First-principles data

Compound & Symmetry & Theory & Result \\
\hline
LuTe & F-43m & GGA-PBEsol & volume of the unit cell 290.5 Å³; number of formula units Z 4 \\
antifluorite Be2B & Fm-3m & rVV10 & volume of the unit cell (Z = 4) 95.16 Å³ \\
Ti2Sn & No. 194 & MACE-MPA-0 (machine-learned potential) & volume of the unit cell (6 atoms) 109.2 Å³; volume per atom 18.20 Å³ \\
HfMn2Pd9 & P4/mmm & r²SCAN & volume of the unit cell 182.2 Å³; number of atoms in the cell 12 \\
Cs2Ag2TiSe4 & P42/mcm & PET-MAD-S 1.6 (machine-learned potential) & volume of the unit cell 550.9 Å³; number of formula units Z 2 \\
ScInPbCl6 & P312 & HSE & volume of the unit cell 297.6 Å³; number of formula units Z 1; volume per atom 33.06 Å³ \\
BaAuRuO5 & Cmcm & r²SCAN & volume of the unit cell 455.0 Å³; number of formula units Z 4; volume per atom 14.22 Å³ \\
fluorite-type PtSn2 & No. 225 & PET-MAD-S 1.6 (machine-learned potential) & volume of the unit cell (Z = 4) 272.0 Å³ \\
Ca2NbO3N & Pca21 & r²SCAN & volume of the unit cell 378.8 Å³; number of atoms in the cell 28 \\
VZrSnSe6 & No. 146 & r2SCAN+rVV10 & volume of the unit cell (hexagonal axes, 27 atoms) 656.6 Å³ \\
Li5TaO5 & No. 82 & r2SCANh & volume of the unit cell (22 atoms) 195.6 Å³ \\
YZn4Al8 & No. 139 & PET-OMat-S (machine-learned potential) & volume of the unit cell (26 atoms) 444.8 Å³ \\
MgLuYAl & No. 216 & r²SCAN & volume of the unit cell (16 atoms) 383.5 Å³ \\
HfPt2Ni & No. 139 & rev-vdW-DF2 & volume of the unit cell (Z = 2) 121.4 Å³ \\
Nb3W2Mo2 & R-3m & GGA-PBEsol & volume of the unit cell (hexagonal axes) 340.4 Å³; number of atoms in the cell 21 \\
InS & No. 62 & r2SCAN+rVV10 & volume of the unit cell 415.0 Å³; number of atoms in the cell 16 \\
Ti4BNS2 & No. 164 & PET-OMat-S (machine-learned potential) & volume of the unit cell 102.0 Å³; number of formula units Z 1 \\
NdAg2Ge2 & No. 139 & r²SCAN & volume of the unit cell 202.9 Å³; number of formula units Z 2 \\
TiGeO4 & No. 88 & GGA-PBEsol & volume of the unit cell 225.6 Å³; number of atoms in the cell 24 \\
Zr2SnN & No. 194 & r²SCAN & volume of the unit cell (Z = 2) 138.3 Å³ \\
Sr24Hf6O35S & No. 1 & r²SCAN & volume of the unit cell 1053 Å³; number of atoms in the cell 66 \\
chalcostibite CuSbS2 & - & r2SCAN+D3(BJ) & volume of the unit cell (Z = 4) 326.6 Å³ \\
ZrHf2TaSi8 & No. 21 & r²SCAN & volume of the unit cell (24 atoms) 376.3 Å³ \\
ullmannite-type PdSbS & No. 198 & r²SCAN & volume of the unit cell 243.6 Å³; number of formula units Z 4; volume per atom 20.30 Å³ \\
Sr2NbMoO6 & No. 87 & HSE06+D3 & volume of the unit cell (Z = 2) 251.8 Å³ \\
ordered Sc0.5Al0.5N & No. 8 & RPBE & volume of the unit cell 286.3 Å³; number of atoms in the cell 24 \\
HfZr2GeO8 & No. 35 & GGA-PBEsol & volume of the unit cell (Z = 2) 283.6 Å³; volume per atom 11.82 Å³ \\
BaSr3In4P4 & No. 107 & PET-MAD-S 1.6 (machine-learned potential) & volume of the unit cell 725.9 Å³; number of atoms in the cell 24 \\
Cs2CoC2O6 & No. 43 & PBE+U & volume of the unit cell 1661 Å³; number of formula units Z 8 \\
Sc2Ge & No. 129 & GGA-PBEsol & volume of the unit cell (Z = 2) 120.0 Å³ \\
CaMgGe2Si2 & R3m & GGA-PBEsol & volume of the unit cell (hexagonal axes) 377.4 Å³; number of formula units Z 3; volume per atom 20.97 Å³ \\
Tb5Pd2Sb & No. 140 & r²SCAN & volume of the unit cell 820.8 Å³; number of atoms in the cell 32 \\